Calculated properties

| Formula | Symmetry | System | Method | Remark | Result |
|---|---|---|---|---|---|
| LaGa3O3 | Pc | - | r²SCAN | - | enthalpy of formation -2.05 eV/atom |
| D022 TiAl3 | I4/mmm | - | r²SCAN | without LO-TO splitting | highest optical phonon frequency at Γ 361 cm-1 |
| TiN (001)/MgAl2O4 (001) (spinel type) interface | - | - | r²SCAN+rVV10 with HSE06 band edges | - | n-type Schottky barrier 2.07 eV |
| PaIO6 | R-3, rhombohedral | - | r²SCAN | - | theoretical minimum vertical band gap in the presence of SOC 2.97 eV |
| Si2CN4 | Aea2 | -4.5% biaxial strain in the (010) plane, other dimensions held | WC | - | hole conductivity effective mass (directional harmonic mean) 1.775 m_0 |
| CaCo4Sn6 | - | thin film exposing the (001) face, ~9 Å thick, indexed on the ordered crystal's axes, outermost Sn replaced by Pb | r²SCAN | - | density of electronic states g(E) within roughly 0.2 eV on either side of the Fermi level 0.544 states/eV per atom |
| PdNi2InSb | P3m1, trigonal | - | BEEF-vdW | - | enthalpy of formation -0.23 eV/atom |
| NaMg4Sb3 | R-3m, rhombohedral | - | GGA-PBEsol | - | lowest zone-center optical phonon frequency (negative if imaginary) 51.35 cm-1 |
| ZrSi5N8 | R-3m, rhombohedral | - | GGA-PBEsol | without LO-TO splitting | highest optical phonon frequency at Γ 926 cm-1 |
| Zr3Tc | Immm | - | r²SCAN | - | plasma energy 4.40 eV; Fermi-surface rms average of vF 4.24 ×10⁵ m/s; interconnect figure of merit ρλ 12.1 ×10⁻¹⁶ Ω m²; lowest free-carrier plasma energy 4.21 eV; Drude plasma energy (maximum over directions) 4.63 eV; product of resistivity and electron mean free path along the most favourable axis 10.4 ×10⁻¹⁶ Ω m² |
| ordered Hf0.5Ti0.5Mn | P4/mmm, tetragonal | - | r²SCAN + SOC | - | magnetocrystalline anisotropy constant 13.0 MJ/m³; magnetocrystalline anisotropy (MCA) 2.7 meV per magnetic atom; anisotropy field 48 T; hardness parameter κ 5.89; theoretical maximum energy product 94 kJ/m³; spin magnetization μ₀M 0.69 T |
| YSc3In2N6 | P3m1, trigonal | - | r²SCAN-L | - | electron effective mass 0.40 m_0 |
| La2TiIr4Ga3 | P-4m2, tetragonal | - | r²SCAN | - | bulk modulus K 141 GPa |
| P63/mmc Ti2AlC(0001) on P63/mmc GaSe(0001) | - | - | r²SCAN+rVV10 | - | d_min (film–substrate) 2.40 angstrom; interface dipole barrier -0.21 eV |
| Ca2Cu4Al5 | Fmmm, orthorhombic | - | r²SCAN | - | ε2^inter(3 eV) 12; ε2^inter(5 eV) 4.9 |
| BiCuP2Se6 | R-3, rhombohedral | - | r²SCAN+rVV10 | - | √⟨u_c²⟩ of Se at 298 K 0.185 angstrom; Se RMS displacement ⊥ c at 298 K 0.121 angstrom |
| La3Cu2In7 | R-3m, rhombohedral | - | r²SCAN | - | optical reflectivity R at 450 nm 58 %; optical reflectivity R at 550 nm 60 %; optical reflectivity R at 633 nm 62 %; optical reflectivity R at 650 nm 62 % |
| BaCuAs2 | R-3m, rhombohedral | - | optB88-vdW | - | enthalpy of formation -0.41 eV/atom |
| Ti4GeSiN2 | P-6m2, hexagonal | - | r²SCAN | - | ε2^inter(3 eV) 14; ε2^inter(5 eV) 11 |
| Nb6MnGa | Pm-3, cubic | - | r²SCAN | - | N(EF) 0.62 per eV per atom |
| CsIn5Br6 | C2/m, monoclinic | - | r²SCAN+rVV10 | - | hole effective mass at 4° from [101] 0.33 m_0; hole effective mass along [010] 0.67 m_0; hole effective mass at 4° from [10−1] 2.4 m_0 |
| Nb4GaB | P4/mcc, tetragonal | - | r²SCAN | - | shear modulus μ 118 GPa; elastic modulus 294 GPa; Poisson ratio (ν) 0.25; theoretical density 8.13 g cm⁻³; bulk modulus (K) 197 GPa; universal elastic anisotropy index 0.21 |
| K2TiO3 | Cmcm | interstitial H | r²SCAN with HSE06 band edges | - | (-1/+1) transition level above the valence band 3.76 eV; (-1/+1) transition level below the conduction band 1.43 eV |
| La3PuO7 | Cmcm | - | r²SCAN+U | - | energy above the convex hull 0.0 meV/atom; theoretical density 7.23 g cm⁻³ |
| AgCuAl2O4 | P-6m2, hexagonal | (10-10) face, top layer CuO2, then 2 Al, from the bulk band edges | r²SCAN | - | VBM depth below vacuum 5.07 eV |
| Rb2ScSi4O10F | I4/m, tetragonal | valence-band holes | r²SCAN + SOC | - | Seebeck coefficient at 300 K and a carrier concentration of 1e+18 cm⁻³ 696 uV/K; Seebeck coefficient at 300 K and a carrier concentration of 1e+19 cm⁻³ 498 uV/K; Seebeck coefficient at 300 K and a carrier concentration of 1e+20 cm⁻³ 301 uV/K; Seebeck coefficient at 300 K and a carrier concentration of 1e+21 cm⁻³ 113 uV/K |
| Na2MnF5 | P21/c, monoclinic | - | r²SCAN+U | - | mh* (∥ a) 5.5 m_0 |
| Rb3Al2H9 | P63/mmc | - | r²SCAN | - | basal-plane hole effective mass 1.9 m_0; effective hole mass along the crystallographic c axis 1.9 m_0 |
| CaAuGe | Pnma | - | r²SCAN | - | bulk modulus K 75 GPa |
| yttrium oxytelluride (Y2O2Te) | P63/mmc, hexagonal | - | r²SCAN+rVV10 | - | total magnetic moment per atom 0.00 Bohr magnetons per atom |
| CsVSeS2 | P-1, triclinic | - | r²SCAN+rVV10 | - | effective mass mn* for electrons 2° away from the a axis 1.9 m_0; conduction-band effective mass at 11° from [01−1] 21 m_0; me* (19° from c*) 42 m_0 |
| MnGa | P213, cubic | P = 5 GPa | HSE | - | volume 15.0 A^3/atom |